Calculated properties

* PbSe (I4/mmm): r2SCAN+rVV10 shifted to the HSE06 gap refractive index in the long-wavelength limit 3.59, high-frequency dielectric constant ε∞ 12.9, 589 nm refractive index 4.77, long-wavelength birefringence 0.598, birefringence Δn at 589 nm 1.584, E_onset (direct absorption, α = 1/μm) 1.68 eV [observed: PbSe (Fm-3m): refractive index 4.64 (at 826.6 nm), electronic permittivity 22.9 (low temperature)]
* FrK(ClO4)2 (R-3m, no. 166): r2SCAN shifted to the HSE06 gap refractive index in the long-wavelength limit 1.56, high-frequency dielectric constant ε∞ 2.42, 589 nm refractive index 1.57, long-wavelength birefringence 0.004, birefringence Δn at 589 nm 0.004, Vd 78